Calculated properties

crystal  space group  case  functional  remark  result
Ti₃WIr₂  P4/mmm, #123  -  DFT-r2SCAN  -  electrons per atom (filled shells, Ti 3d) 2.8; band centre from the Fermi level (filled shells, Ti 3d) -2.61 eV; electrons per atom (filled shells, W 5d) 5.2; band centre from the Fermi level (filled shells, W 5d) -2.04 eV; electrons per atom (filled shells, Ir 5d) 8.0; band centre from the Fermi level (filled shells, Ir 5d) -3.86 eV
Cu3TaTe4  P-43m  -  r²SCAN+rVV10  -  gap slope with pressure -39.4 meV/GPa; calculated gap slope with log volume 1.50 eV; calculated least direct gap slope with log volume 0.50 eV; hydrostatic bulk modulus 38.1 GPa
SrAl2S4  Fddd  Al on S's site, site 32h at 0.0 0.25 0.67  r²SCAN with HSE06 band edges  further charges may be stable  transition level above valence band (-2/-3) 4.75 eV; transition level below conduction band (-2/-3) 0.06 eV
Pd₇InSb₂  I4/mmm, #139  -  DFT-HSE06  -  calculated band gap 0.0 eV
Im-3m Ta(100) on Fm-3m CdF2(111), fit 3  -  -  r²SCAN+rVV10 with HSE06 band edges  this method failed a lab check: a barrier's change between two metals on one substrate  electron barrier 0.228 eV; hole barrier 5.00 eV
Pnma MoO3(100) on P4/nmm AgLaOS(103)  -  -  r²SCAN+rVV10 with HSE06 band edges  -  valence offset (film less substrate) -2.84 eV; conduction offset (film less substrate) -2.03 eV
Ti4CP2  Pbam  -  DFT-r2SCAN  -  wavelength (dip in reflectance) 440 nm; reflectance (dip in reflectance) 39 %
CuScS2  C2/m  -  DFT-r2SCAN  -  bulk over shear modulus 1.85; longitudinal sound speed 5.79 km/s; transverse sound speed 3.24 km/s; mean sound speed 3.61 km/s; Debye temperature 409 K; minimum lattice thermal conductivity 0.99 W/(m K)
amorphous SrTiO3  -  Nb on Ti's site, mean over sites  DFT-HSE06  this method failed its lab check; a learned potential made the glass  transition level above valence band (+1/0) 3.97 eV; transition level below conduction band (+1/0) 0.84 eV
MgGa₃  Pm3̄m, #221  -  DFT-PBEsol  -  density of states within about 0.2 eV of the Fermi level 0.352 states/eV per atom
SrLaAuSeS₂  Cmcm, #63  -  r²SCAN+rVV10  -  electron mass (along a) 0.33 m_e; electron mass (along b) 0.39 m_e; electron mass (along c) 0.42 m_e
W7Ge3  P4/mmm  -  DFT-r2SCAN  -  volume 15 Å³ per atom
Mg₂TeSe  R3m, #160  -  DFT-HSE06  -  calculated band gap 2.6 eV
Tl2UPuSe4  P2/m  -  r²SCAN+rVV10  -  electron effective mass 4.90 electron masses
Ga₂TeSeS  Cc, #9  -  r²SCAN+rVV10 shifted to the HSE06 gap  -  calculated onset above band gap 0.06 eV; onset of direct absorption at 10 per μm 3.10 eV; direct absorption at 589 nm 0.00 per μm; efficiency of an ideal solar cell 0.5 μm thick by direct absorption 13.2 %
YNbGe  P4/nmm, #129  -  DFT-r2SCAN  -  permittivity at 633 nm (ε1) 7.4; permittivity at 633 nm (ε2) 19
Sr₂Al₂S₅  Cmcm, #63  Fe_Al center  r²SCAN, against HSE06's band edges  -  defect's donor level, below the conduction-band bottom 3.10 eV; defect's deepest level, from the nearer band edge 1.72 eV; defect's acceptor level, above the valence-band top 1.88 eV
NaTl-type NaIn  -  -  DFT-r2SCAN  -  reflectance (450 nm) 69 %; reflectance (550 nm) 75 %; reflectance (633 nm) 66 %; reflectance (650 nm) 63 %
Cu₃UO₄  I4/mmm, #139  -  DFT-PBEsol  -  lowest optical phonon at the zone centre (negative if imaginary) -79.65 cm⁻¹
SrCa₂Mg₃  P4/mmm, #123  -  DFT-r2SCAN  -  field gradient Vzz (Sr) -1.64 ×10²¹ V/m²; field gradient's asymmetry (Sr) 0.00; quadrupole coupling size (Sr) 12.1 MHz; highest NQR line (Sr) 2.01 MHz; field gradient Vzz (Ca) 0.30 ×10²¹ V/m²; field gradient's asymmetry (Ca) 0.00
C18H18Bi2Br6S4  P-1  -  r²SCAN+rVV10  -  mean Bader basin volume (Bi) 21.7 Å³; mean Bader basin volume (C) 10.9 Å³; mean Bader basin volume (H) 6.6 Å³; mean Bader basin volume (S) 22.0 Å³; mean Bader basin volume (Br) 38.8 Å³
15R-SiC  -  P_Si center, 3a position (0, 0, 0.27), optimal growth conditions for forming this defect  r²SCAN with HSE06 band edges  -  formation energy with Fermi level at valence band top (charge +1) -1.41 eV; formation energy with Fermi level at valence band top (charge 0) 1.39 eV
KScS4  P4/nbm  -  DFT-HSE06  -  calculated band gap 1.6 eV
FeZn₂Al₆  P31m, #157  Li_Zn center, 1 out of 12  DFT-HSE06  -  substitution energy 0.3 eV
GaAl₂P₃  Cc, #9  -  DFT-r2SCAN  -  electron density of states mass 0.84 m_e; effective density of conduction states at 300 K 1.9e+19 per cm³; distance to the next conduction band 0.48 eV; hole mass 0.56 m_e; hole density of states mass 1.9 m_e; effective density of valence states at 300 K 6.8e+19 per cm³
Ba₂Pt₆SiAs  R3̄m, #166  -  DFT-r2SCAN  -  reflectance (450 nm) 48 %; reflectance (550 nm) 47 %; reflectance (633 nm) 46 %; reflectance (650 nm) 47 %
Cd₈S₃Se₅  P3m1, #156  V_Se⁰ center (site 1 of 5), 48 atoms per supercell, pure elements as reference  r²SCAN+SOC  doubtful: it includes the strain energy of another functional's geometry  formation energy 3.2 eV
Ca₂Pd₃O₈  R3̄m, #166  -  DFT-r2SCAN  -  mean Bader charge (Ca) 1.61 e; mean Bader charge (Pd) 1.49 e; mean Bader charge (O) -0.96 e
Ag6SbF12  R-3  (11-20) surface, ending in AgF over AgF and 2 F  DFT-r2SCAN  -  work function 6.4 eV
Fe4ZnGaC2  P-6m2  neutral Zn vacancy, 32-atom cell  PBEsol+DMFT  -  largest lasting moment of a d shell in the paramagnet 1.041 μB; largest instantaneous moment of a d shell 1.939 μB
Mn₈FeCoZn₂  I4/mmm, #139  -  DFT-PBEsol  not the ground state; doubtful  lowest optical phonon at the zone centre (negative if imaginary) 120.2 cm⁻¹
CmNbO₄  P2/c, #13  -  DFT-r2SCAN  -  electrons per atom (filled shells, Cm 6d) 1.1; band centre from the valence band top (filled shells, Cm 6d) -3.60 eV; electrons per atom (filled shells, Cm 5f) 7.1; band centre from the valence band top (filled shells, Cm 5f) -0.69 eV; electrons per atom (filled shells, Nb 4d) 2.5; band centre from the valence band top (filled shells, Nb 4d) -4.21 eV